When PbBaRb2 (space group Fm-3m) is calculated with r2SCAN+rVV10, the unit cell volume is 693.6 Å³ and the number of formula units Z is 4.

We ran r2SCAN meta-GGA on PrH3 (space group Pmmn) and found that its unit cell volume is 419.6 Å³, its number of formula units Z is 10 and its volume per atom is 10.49 Å³.

We ran HSE06+D3 on 2H β-GaSe and found that its unit-cell volume (Z = 4) is 189.4 Å³.

When SnSc4O (space group C2/c) is calculated with r2SCAN meta-GGA, the unit cell volume is 465.1 Å³ and the number of atoms in the cell is 24.